DFT results

Crystal  Space group  Functional  V/N [A^3/atom]
O6 Os1 Ta1 Tl1  Cm  r2SCAN  15.3
CsTlV2O6  C2/c  r2SCAN  19.1